Simulation summary

According to PET-MAD-S 1.6 (machine-learned potential), tetragonal PdCl4 (I41md, #109) has a unit cell volume (20 atoms) of 454.0 Å³.

According to HSE06, orthorhombic HfAu4 (Fmmm, #69) has a unit cell volume of 363.7 Å³ and a number of atoms in the cell of 20.

At the PET-OMAD-S (machine-learned potential) level, cubic Pt6ZnSn (Fm-3m, #225) shows a unit cell volume of 488.2 Å³, a number of atoms in the cell of 32 and a volume per atom of 15.26 Å³.

According to r2SCAN, rhombohedral Ti2Ru3As2 (R3m, #160) has a unit cell volume (hexagonal axes, Z = 3) of 315.8 Å³ and a volume per atom of 15.04 Å³.

According to PBEsol, rock-salt MgO has a unit cell volume of 74.88 Å³ and a number of atoms in the cell of 8.

At the SevenNet-l3i5 (machine-learned potential) level, tetragonal KRb2TeF (P4/mmm, #123) shows a unit cell volume (Z = 1) of 167.0 Å³.

At the r2SCAN+D3(BJ) level, monoclinic As2Se3 (C2/m, #12) shows a unit cell volume (Z = 4) of 481.1 Å³.

At the PBEsol level, TaPt (Amm2) shows a unit cell volume of 195.1 Å³ and a number of formula units Z of 6.

According to r2SCAN, orthorhombic Hf2ZrNiCu2Ga3 (Amm2, #38) has a unit cell volume of 282.2 Å³, a number of formula units Z of 2 and a volume per atom of 15.68 Å³.

According to PBEsol, orthorhombic TiTaSi4 (F222, #22) has a unit cell volume (24 atoms) of 337.4 Å³.

According to vdW-DF-cx, Ga2AlN3 (I-4m2) has a unit cell volume of 135.5 Å³ and a number of atoms in the cell of 12.

According to HSE06, NiV11O18 (P1) has a unit cell volume of 300.3 Å³, a number of atoms in the cell of 30 and a volume per atom of 10.01 Å³.

According to WC, CdMg2ZnSe4 (P-42m) has a unit cell volume of 210.4 Å³, a number of formula units Z of 1 and a volume per atom of 26.30 Å³.

At the PET-OMAD-S (machine-learned potential) level, delafossite LaCuO2 shows a unit cell volume (hexagonal axes, Z = 3) of 216.1 Å³ and a volume per atom of 18.01 Å³.

According to r2SCAN, trigonal Ba3HfSnPbO9 (P3m1, #156) has a unit cell volume (Z = 1) of 221.6 Å³.

According to r2SCAN, tetragonal Ca2Ag3La (P4/mmm, #123) has a unit cell volume (6 atoms) of 155.8 Å³.

According to r2SCANh, beta-MnO2 (P42/mnm) has a unit cell volume of 54.48 Å³, a number of atoms in the cell of 6 and a volume per atom of 9.080 Å³.

According to HSE06, LaYMgSiO6 (P21) has a unit cell volume (Z = 2) of 214.2 Å³.

According to PBEsol, tetragonal SrMg2InAl (I4mm, #107) has a unit cell volume (10 atoms) of 262.1 Å³.

According to MACE-MPA-0 (machine-learned potential), orthorhombic YbNiC2 (Amm2, #38) has a unit cell volume (8 atoms) of 97.57 Å³.

At the HSE06 level, orthorhombic Ba2PtO4 (Cmmm, #65) shows a unit cell volume of 269.2 Å³ and a number of atoms in the cell of 14.

According to r2SCAN, Ba3(BO3)As (P63/mmc) has a unit cell volume (Z = 2) of 369.0 Å³.

According to revPBE0+SOC, rhombohedral MgZrF6 (R-3, #148) has a unit cell volume (hexagonal axes) of 391.2 Å³ and a number of atoms in the cell of 24.

At the HSE06 level, hexagonal MgGa2 (P6/mmm, #191) shows a unit cell volume (Z = 1) of 55.84 Å³ and a volume per atom of 18.61 Å³.

At the r2SCAN+rVV10 level, rhombohedral LiNO3 (R-3c, #167) shows a unit cell volume (hexagonal axes) of 276.3 Å³, a number of formula units Z of 6 and a volume per atom of 9.210 Å³.

According to GAM, monoclinic CaY3Pt4Zn2 (C2, #5) has a unit cell volume of 434.2 Å³ and a number of atoms in the cell of 20.

According to r2SCAN, tetragonal Zr4SnSi (P4/mcc, #124) has a unit cell volume of 253.9 Å³ and a number of formula units Z of 2.

According to r2SCAN+rVV10, PbSe6Br2 (C2/m) has a unit cell volume (18 atoms) of 549.2 Å³ and a volume per atom of 30.51 Å³.

According to r2SCAN+rVV10, rhombohedral TaSe (R-3m, #166) has a unit cell volume (hexagonal axes, Z = 6) of 252.1 Å³ and a volume per atom of 21.01 Å³.

According to LDA, antifluorite Na2Se (Fm-3m, #225) has a unit cell volume of 294.1 Å³ and a number of formula units Z of 4.

At the GFN1-xTB (tight binding) level, Ti4MoN5 (R-3m) shows a unit cell volume (hexagonal axes, 30 atoms) of 287.8 Å³.

According to r2SCAN, cubic Na3BiS4 (I-43m, #217) has a unit cell volume of 374.1 Å³ and a number of formula units Z of 2.